According to WC, Nb2Mo2CN3 in P2/m (remark: doubtful: it includes the strain energy of another functional's geometry) has an enthalpy of formation of -0.96 eV atom⁻¹.